Computed values

| Formula | Space group | System | Functional | Sommerfeld coefficient γ [mJ/(mol K²)] |
|---|---|---|---|---|
| NbFe3Ga2 | P-3m1 | (10-10) surface, 7.1 Å film | PBEsol+DMFT | 73.32 |